{"formula": "SrGaPuO5", "sg": "C2/c, No. 15", "xc": "r²SCAN", "enthalpy of formation [eV per atom]": -2.83}